Simulation summary

PBEsol+DMFT predicts that Cr3Si-type V3Pt (-3% uniaxial strain along [111]) has a Sommerfeld coefficient of 19.560 mJ/(mol K²).